DFT results

Within DFT (r2SCAN), HfZrZn2Ga in No. 38 is found to have a DOS at the Fermi level (SOC included) of 0.40 per eV per atom.